Compound	Space group	System	Method	Remark	Result
I-42d ZnGeP2(100) on I-42d ZnGeAs2(100), fit 3	-	-	r2SCAN+rVV10 with dielectric-dependent hybrid r2SCAN band edges	not checked against measurements	valence-band offset (film minus the substrate) -0.46 eV; conduction-band offset (film minus the substrate) 0.44 eV
LaCuIn	No. 189	-	DFT (r2SCAN)	-	dimensionless electron–phonon coupling (EPC) strength λ 0.37; percentage of the electron-phonon coupling constant λ from the three lowest branches 30 %; superconducting transition temperature 0.00 K; anisotropic superconducting transition temperature 0.11 K; phonon-enhanced Sommerfeld coefficient 5.0 mJ/(K² mol of formula units); total DOS at the Fermi level (both spins) 0.52 per eV per atom
lithium permanganate	No. 63	-	DFT (r2SCAN)	-	splitting of the top two valence bands 0.00 eV
Ta6O13(TeO3)2	No. 176	chlorine atom occupying an oxygen lattice site, crystallographic site 12i, (x, y, z) = (0.06, 0.63, 0.56)	r2SCAN+rVV10 with HSE06 band edges	-	zero-phonon line for hole capture in charge state -1 2.80 eV; E_rel (h⁺ capture at q = -1) 1.25 eV; average phonon energy ⟨ħω⟩ for hole trapping at a defect of charge -1 50 meV; PL peak position for radiative hole capture by the -1 charge state 1.55 eV; emission linewidth at room temperature for hole capture by the -1 charge state 0.68 eV
Na3ScAl2Se6	No. 12	-	r2SCAN shifted to the HSE06 gap	-	n(0) 2.45; ion-clamped dielectric constant 6.00; refractive index at 589 nm 2.62; zero-frequency electronic birefringence Δn(0) 0.164; birefringence at 589 nm 0.244; photon energy at which the direct absorption coefficient reaches 1 μm⁻¹ 2.75 eV
BaYAu2Sb2	No. 164	-	r2SCAN+rVV10	-	average partial charge on barium by Bader partitioning 1.30 e; average partial charge on yttrium by Bader partitioning 1.78 e; average partial charge on gold by Bader partitioning -1.07 e; average partial charge on antimony by Bader partitioning -0.47 e
C4H2Cl2O3	No. 2	-	r2SCAN+rVV10 shifted to the HSE06 gap	-	photon energy at which the direct absorption coefficient reaches 1 μm⁻¹ 4.67 eV; calculated energy difference ΔE (absorption onset minus band gap) 0.02 eV; photon energy at which the direct absorption coefficient reaches 10 μm⁻¹ 4.77 eV; linear absorption coefficient (direct transitions, 589 nm) 0.00 per μm; η_max of an ideal 0.5 μm thick solar cell (direct transitions only) 0.0 %
Ca2IrN2	No. 139	-	DFT (r2SCAN)	-	unsigned quadrupole coupling constant (QCC) of N 2.84 MHz; N NQR frequency ν_NQR (highest line) 2.13 MHz
InGaAl2O6	Cm	-	DFT (r2SCAN)	-	calculated VBM–CBM gap 3.5 eV
Sc4AsSb3	No. 65	neutral hydrogen in an interstitial position, supercell size: 32 atoms	DFT (r2SCAN)	doubtful: the average over energy may be far from the value at the Fermi level itself, and can even change the other way	electronic density of states near the Fermi level (within about 0.4 eV) 0.182 states/eV per atom
Y6Ag5Bi	Immm	-	DFT (r2SCAN)	-	stiffness coefficient c11 108 GPa; stiffness coefficient c12 58.8 GPa; stiffness coefficient c13 47.3 GPa; stiffness coefficient c22 97.5 GPa; stiffness coefficient c23 51.7 GPa; stiffness coefficient c33 99.4 GPa
YSc2Zr3N6	No. 12	-	DFT (r2SCAN)	-	heat of formation -2.0 eV atom⁻¹
Mg2SiSe4	No. 62	selenium on the silicon site	r2SCAN with HSE06 band edges	-	(-1/-2) double acceptor level above the valence band 2.04 eV; (-1/-2) double acceptor level below the conduction band 1.02 eV; (-2/-4) transition level above the valence band 2.98 eV; (-2/-4) transition level below the conduction band 0.09 eV
NbPd2	No. 71	uniaxial [100] strain of +2%	MGGAC	-	electronic density of states near the Fermi level (within about 0.2 eV) 0.592 states/eV per atom; average Fermi velocity 5.350 10⁵ m/s
BaMnSe2	No. 14	-	r2SCAN+rVV10	-	energy above the convex hull 88 meV/atom; cohesive energy 4.37 eV atom⁻¹; calculated density 4.70 g/cm^3
La4PbSb2	No. 122	(301)-oriented surface	r2SCAN+rVV10	-	specific surface energy 1.0 J/m2